## ScCo2Ga (P4/mmm, tetragonal)
r²SCAN results
energy above the ground-state hull: 104 meV/atom
cohesive energy: 4.36 eV per atom
DOS at EF: 0.05 per eV per atom
band value of the electronic specific heat coefficient: 0.48 mJ/(mol K²)
calculated density: 7.18 g/cm3